DFT results

At the r2SCAN+rVV10 level, melt-quenched amorphous Hf–Zr–La–Ti–O (10.7 at.% Hf, 10 at.% Zr, 7.3 at.% La, 6.6 at.% Ti and 65.5 at.% O) (remark: a learned potential made the glass) shows an isochoric specific heat capacity from harmonic phonons at 100 K of 0.154 J g⁻¹ K⁻¹, an isochoric specific heat capacity from harmonic phonons at 150 K of 0.232 J g⁻¹ K⁻¹, an isochoric specific heat capacity from harmonic phonons at 200 K of 0.292 J g⁻¹ K⁻¹, an isochoric specific heat capacity from harmonic phonons at 250 K of 0.336 J g⁻¹ K⁻¹, an isochoric specific heat capacity from harmonic phonons at 300 K of 0.368 J g⁻¹ K⁻¹ and an isochoric specific heat capacity from harmonic phonons at 400 K of 0.409 J g⁻¹ K⁻¹.